Simulation summary

r2SCAN predicts that the (100) facet of ThRh2Si2 (I4/mmm) (film 8.1 angstroms in thickness) has a surface energy γ of 1.84 J/m2.
PBEsol predicts that the (11-20) facet of Sc2V (P-6m2) (film 7.0 angstroms in thickness) has a surface energy γ of 1.62 J/m2.
PBE predicts that the (010) facet of chalcostibite copper antimony disulphide (Pnma) has a surface energy γ of 0.21 J/m2.
PBE predicts that the (100) surface of TiAu2 (I4/mmm) (8.5 Å film) (remark: doubtful: it includes the strain energy of another functional's geometry) has a surface energy γ of 1.72 J/m2.